First-principles data

Formula  Space group  Case  Theory  Remark  Result
Ca₂Sb₂O₇ (calcium pyroantimonate)  Imma, No. 74  -  r2SCAN  -  root-mean-square displacement of Ca along one axis at 0 K 0.052 Å; root-mean-square displacement of Sb along one axis at 0 K 0.028 Å; root-mean-square displacement of O along one axis at 0 K 0.056 Å
Ga₀.₆₈₇₅Al₀.₃₁₂₅As/Ga₀.₄₃₇₅Al₀.₅₆₂₅As heterojunction, strained to GaAs (110)  -  -  HSE06 + SOC  -  CBO (Ga0.4375Al0.5625As − Ga0.6875Al0.3125As) 0.082 eV; VBO (Ga0.6875Al0.3125As − Ga0.4375Al0.5625As) 0.142 eV; calculated band gap of Ga0.6875Al0.3125As 1.719 eV; calculated band gap of Ga0.4375Al0.5625As 1.943 eV
ZrNb2O  P4/nmm  spin-orbit: if heavy  isotropic Eliashberg theory in r2SCAN  -  isotropic Eliashberg Tc (r2SCAN, SOC-corrected where applicable) 17.4 K
BaRuZn₂Ga  P4/mmm, No. 123  (001) slab, terminated by RuZn₂ over BaGa  r2SCAN  -  WF 4.2 eV
Ba₃Pd₄Zn₂  C2/m, No. 12  -  r2SCAN  -  resistivity × MFP, worst axis 34.9 ×10⁻¹⁶ Ω m²
Sr₂IrPtIn₄  Amm2, No. 38  -  PBEsol  -  formation energy -0.6 eV per atom
Fe₂Ni₉Au  P4/mmm, No. 123  -  r2SCAN  -  Fermi-level density of states 0.65 per eV per atom
diamond (carbon)  -  interstitial Mn (Mnᵢ), Δμ at the growth limit of lowest defect ΔHf  r2SCAN with HSE06 band edges  -  defect formation energy at the valence band maximum (q = +2) 13.80 eV; defect formation energy at the valence band maximum (q = +1) 13.29 eV; defect formation energy at the valence band maximum (q = 0) 15.21 eV; defect formation energy at the valence band maximum (q = -1) 18.71 eV; defect formation energy at the valence band maximum (q = -2) 23.85 eV
Ta₆MoOs  I4/mmm, No. 139  -  r2SCAN  -  avg. Bader vol. (Ta) 16.3 Å3; avg. Bader vol. (Mo) 16.9 Å3; avg. Bader vol. (Os) 21.7 Å3
Ca2TaVO6  P-1  -  r2SCAN+U shifted to the HSE06 gap  -  static refractive index n(0) 2.14; electronic dielectric constant 4.58; real part of the complex refractive index at 589 nm 2.27; static electronic birefringence 0.172; optical anisotropy Δn (589 nm) 0.356; Abbe number 6.7
PdSe  P42/mmc  (101) surface, 6.3 Å film  PBEsol  -  surface electron affinity χ 5.0 eV
K₂Nd₂IrO₇  R-3c, No. 167  -  r2SCAN  -  n(K 3p) per atom summed over filled states 6.0; normalized first moment of the occupied K 3p projected density of states about the VBM -12.13 eV; n(Nd 5d) per atom summed over filled states 1.2; normalized first moment of the occupied Nd 5d projected density of states about the VBM -2.30 eV; n(Ir 5d) per atom summed over filled states 6.0; normalized first moment of the occupied Ir 5d projected density of states about the VBM -4.91 eV
ZrIrSi  P-62m, No. 189  -  r2SCAN  -  Im ε_inter at ħω = 3 eV 18; Im ε_inter at ħω = 5 eV 11
Rb₃Sc₃NpS₈  R-3m, No. 166  Np-237 Moessbauer spectrometry  r2SCAN+rVV10  -  isomeric shift of Np referred to NpAl₂ -5 mm/s
tetragonal ZrO₂(101) covered by hexagonal WS₂(0001)  -  -  r2SCAN+rVV10  -  work of separation (WoS) 0.352 J m-2; shortest film–substrate distance 2.93 Å; interface dipole potential 0.0122 eV
KCrO₂ (potassium chromite)  R-3m, No. 166  -  r2SCAN+U  -  average QTAIM charge of K 0.81 e; average QTAIM charge of Cr 1.82 e; average QTAIM charge of O -1.32 e
Y₂Ni₃AgSi₄  P-4m2, No. 115  -  r2SCAN  -  free-carrier plasma frequency 4.96 eV; rms Fermi velocity ⟨v_F²⟩^(1/2) 6.35 ×10⁵ m/s; ρλ 12.9 ×10⁻¹⁶ Ω m²; minimum unscreened plasma frequency 3.99 eV; max. plasma freq. 5.38 eV; resistivity × MFP along the best axis 10.8 ×10⁻¹⁶ Ω m²
Hf3Si2GeN8  Cm  at 10 GPa  HSE06  -  calculated E_gap 1.8 eV
ScZn₂Al  P4/mmm, No. 123  -  optB86b-vdW  -  formation energy -0.4 eV per atom
orthorhombic W₂C(101) deposited on monoclinic Y₂SiO₅(10-1)  -  -  r2SCAN+rVV10 with HSE06 band edges  this method failed a lab check: a barrier's change between two metals on one substrate  electron barrier height 2.06 eV; hole barrier height 4.50 eV
InAl2NAs2  P3m1  +3% biaxial strain in the (0001) plane, other dimensions held  vdW-DF3-opt2  -  strain energy Es 19.59 meV atom⁻¹; mean in-plane stress (negative in compression) 4.892 GPa
La₂CuP₂O  C2/m, No. 12  -  r2SCAN shifted to the HSE06 gap  -  calculated absorption onset relative to the band gap 0.18 eV; linear absorption coefficient (direct transitions, 589 nm) 17 per μm; theoretical maximum power conversion efficiency of a 0.5 μm thick solar cell from direct absorption 5.3 %
NH₄ZrF₅·H₂O  P2₁/c, No. 14  -  r2SCAN+rVV10  -  shear modulus μ 14.4 GPa; E 37.6 GPa; Poisson's coefficient ν 0.31; mass per unit volume 2.86 g cm⁻³; B 24.1 GPa; universal elastic anisotropy index 3.7
Cu₂GeSe₃ (copper germanium selenide)  Cc, No. 9  -  r2SCAN  -  B0 68 GPa